| Compound | Space group | Theory | Result |
|---|---|---|---|
| LiAgSc$_{2}$Se$_{4}$ | I$\bar{4}$ | BEEF-vdW | unit cell volume (Z = 2) 446.7 Å³ |
| ThIr2 | Fd-3m | PBEsol | cell volume 441.9 Å³; number of formula units Z 8 |
| Cd$_{2}$InSbO$_{6}$ | R3 | r2SCAN | unit cell volume (hexagonal axes) 390.3 Å³; number of atoms in the cell 30; volume per atom 13.01 Å³ |
| Sr$_{2}$CdAgIn$_{2}$ | Cm | r²SCAN+SOC | cell volume V 340.4 Å³; number of atoms in the cell 12 |
| Nb$_{2}$W$_{4}$Mo$_{3}$ | P$\bar{3}$m1 | PET-OMAD-S (machine-learned potential) | unit cell volume (Z = 1) 143.4 Å³ |
| fcc La | - | PET-OMat-S (machine-learned potential) | unit cell volume (4 atoms) 146.6 Å³ |
| PH$_{5}$Cl$_{4}$ | C2/m | r²SCAN+D4 | cell volume 728.0 Å³; number of atoms in the cell 40 |
| Cs3Cl2I | P-3m1 | PBEsol | conventional cell volume (6 atoms) 272.7 Å³ |
| Sr8O7(O2) | Pmma | r2SCAN | unit cell volume (34 atoms) 570.5 Å³; volume per atom 16.78 Å³ |
| Pb$_{5}$C$_{4}$Ge | Cm | PBEsol | unit cell volume 412.4 Å³; number of formula units Z 2; volume per atom 20.62 Å³ |
| Hf2ZrNbN4 | P-6m2 | PBEsol | unit cell volume 89.80 Å³; number of atoms in the cell 8 |
| Ba$_{2}$AgSbO$_{6}$ | I4/m | r2SCAN | unit cell volume 292.0 Å³; number of atoms in the cell 20 |